{"formula": "BaTe2O6", "sg": "#63", "xc": "HSE06", "calculated smallest direct gap [eV]": 3.98, "calculated band-gap energy (incl. SOC) [eV]": 3.33}